Calculated properties

1. U₃MnSb₅ (P6₃/mcm): r²SCAN conventional cell volume 462.4 Å³, number of formula units Z 2
2. purple plague (AuAl2) (Fm-3m): PET-OMat-S (machine-learned potential) cell volume (12 atoms) 221.5 Å³